{"formula": "Mo5Ge3", "sg": "P6_3/mcm", "xc": "PBE0", "energy of formation [eV per atom]": 0.0}
{"formula": "NaICl4 (sodium tetrachloroiodate)", "sg": "C2/c", "xc": "r2SCAN+rVV10", "hole density of states mass [m_e]": 11, "effective density of valence states at 300 K [per cm³]": 9.7e+20, "distance to the next valence band [eV]": 0.00}
{"formula": "AgSc2YC", "sg": "P4/mmm", "xc": "r²SCAN", "permittivity at 633 nm (ε1)": 6.6, "permittivity at 633 nm (ε2)": 14}
{"formula": "ordered Hf0.25Ti0.75N", "sg": "Pmmm", "xc": "r²SCAN", "elastic Debye temperature [K]": 746.0}
{"formula": "NbCaF6", "sg": "R-3m", "xc": "r²SCAN", "density [g/cm³]": 2.71, "energy above competing phases [meV/atom]": 28, "cohesive energy [eV/atom]": 5.35}
{"formula": "PdYP", "sg": "P6_3/mmc", "xc": "r²SCAN", "shear modulus [GPa]": 49.8, "Young's modulus [GPa]": 132, "Poisson ratio": 0.32, "density [g/cm³]": 6.66, "hydrostatic bulk modulus [GPa]": 118, "universal anisotropy index": 0.20}
{"formula": "La4Y3ScSe8", "sg": "R-3m", "xc": "r2SCAN+rVV10", "colour CIELAB (L*)": 66, "colour CIELAB (a*)": 5, "colour CIELAB (b*)": 33, "colour CIELAB (C*)": 33}
{"formula": "AlGaB2Sb4", "sg": "Pmm2", "xc": "PET-OMat-S (machine-learned potential)", "lowest optical phonon at the zone centre (negative if imaginary) [cm⁻¹]": 62.86}
{"formula": "Pd4Cu5Sb", "sg": "P-1", "case": "121Sb Mössbauer spectrum", "xc": "r²SCAN", "isomer shift against InSb (Sb) [mm/s]": 1.64, "quadrupole coupling (Sb) [mm/s]": -4.23, "field gradient Vzz (Sb) [×10²¹ V/m²]": 9.64, "field gradient's asymmetry (Sb)": 0.73}
{"formula": "VNaK2OF5", "sg": "I4mm", "xc": "HSE", "calculated least direct gap [eV]": 4.18}
{"formula": "Ca3AsN", "sg": "Pm-3m", "xc": "r²SCAN", "bulk modulus [GPa]": 66}
{"formula": "Rb3BAs2", "sg": "C2/c", "case": "pressure: 3 GPa", "xc": "G0W0+BSE", "binding energy of the lowest direct exciton [eV]": 0.690}
{"formula": "CeTeO5", "sg": "C2/c", "xc": "r²SCAN", "electrons per atom (filled shells, Ce 5d)": 1.4, "band centre from the valence band top (filled shells, Ce 5d) [eV]": -3.08, "electrons per atom (filled shells, Ce 4f)": 0.9, "band centre from the valence band top (filled shells, Ce 4f) [eV]": -1.68, "electrons per atom (filled shells, Te 5s)": 0.7, "band centre from the valence band top (filled shells, Te 5s) [eV]": -9.63}
{"formula": "L12 NbRh3 (100)/monoclinic As2Te3 (001) stack", "xc": "r2SCAN+rVV10", "remark": "this method failed a lab check: work of separation", "work of separation [J/m²]": 3.20}
{"formula": "Na3ReBr2Cl6", "sg": "C2/m", "xc": "r2SCAN+rVV10", "site moments (Re) [μB]": 1.28, "site moments (Br) [μB]": -0.03}
{"formula": "In2LaTe4(0001) slab", "sg": "R-3m", "xc": "rev-vdW-DF2", "work function [eV]": 4.4}
{"formula": "CrMoWV", "sg": "F-43m", "xc": "r²SCAN", "states at Fermi level with spin-orbit coupling [per eV per atom]": 0.63}
{"formula": "K2Cd2PoO6", "sg": "C2/m", "xc": "r²SCAN", "distance to the next valence band [eV]": 0.07}
{"formula": "Y2ScN3", "sg": "P-3m1", "xc": "r2SCAN with spin–orbit coupling", "remark": "The undoped crystal's own electrons and holes change the coefficient by 10 μV/K or more up to 10¹⁹ per cm³ at 600 K and up to 10¹⁹ at 900 K, and the second set's often at heavier doping and lower temperature too. Those values, of which some even have their sign reversed, hang on the gap, and on giving electrons and holes the same relaxation time. r2SCAN usually makes a gap too narrow. HSE06 gives these bands a gap of 0.98 eV", "undoped Seebeck coefficient (a, 300 K) [μV/K]": -372, "undoped Seebeck coefficient (a, 600 K) [μV/K]": -192, "undoped Seebeck coefficient (a, 900 K) [μV/K]": -132, "undoped Seebeck coefficient (c, 300 K) [μV/K]": -360, "undoped Seebeck coefficient (c, 600 K) [μV/K]": -208, "undoped Seebeck coefficient (c, 900 K) [μV/K]": -149}
{"formula": "defect chalcopyrite cadmium indium telluride", "case": "pressure: 3 GPa", "measured": "CdIn2Te4 (I-4) at ambient pressure: smallest direct gap 1.25 eV (293 K, unpolarized, optical absorption)", "xc": "HSE", "calculated smallest direct gap [eV]": 1.675}
{"formula": "MgUBa2S6", "sg": "Fm-3m", "xc": "SevenNet-l3i5 (machine-learned potential)", "bulk modulus [GPa]": 62}
{"formula": "IrMnSrP2", "sg": "I-4m2", "xc": "r²SCAN", "net moment [μB per atom]": 0.0}
{"formula": "Th3Ce5N8", "sg": "R-3m", "xc": "r²SCAN", "mean Bader charge (Ce) [e]": 1.68, "mean Bader charge (Th) [e]": 2.12, "mean Bader charge (N) [e]": -1.85}
{"formula": "Ba2Sm2Fe4O11", "sg": "Cmmm", "xc": "r2SCAN+U and HSE06", "highest polar longitudinal frequency [cm-1]": 762}